NaPuCO₅ in No. 194 | MACE-MPA-0 (machine-learned potential) | cell volume 229.0 Å³ | number of atoms in the cell 16
Au₄Si in No. 87 | HSE06 | volume of the conventional unit cell (10 atoms) 171.9 Å³ | volume per atom 17.19 Å³
ZnCuAl4O8 in F-43m | PBEsol | conventional cell volume 530.4 Å³ | number of atoms in the cell 56 | volume per atom 9.471 Å³
KRbAl2As2O in P-1 | HSE06 | unit cell volume 331.2 Å³ | number of atoms in the cell 14